Computed values

At the r2SCAN level, NbTeO5 [P1] shows an average Bader charge of Nb of 2.88 e, an average Bader charge of Te of 3.04 e and an average Bader charge of O of -1.18 e.
At the r2SCAN level, nickeline (nickel monoarsenide) shows an average Bader charge of Ni of 0.14 e and an average Bader charge of As of -0.14 e.
At the r2SCAN level, Pt₉Mg₂Y [P4/mmm, no. 123] shows an average Bader charge of Y of 1.79 e, an average Bader charge of Mg of 1.66 e and an average Bader charge of Pt of -0.57 e.
According to r2SCAN, Al₅Y₄Si₆ [Cmc2₁, no. 36] has an average Bader charge of Y of 1.58 e, an average Bader charge of Al of 1.54 e and an average Bader charge of Si of -2.34 e.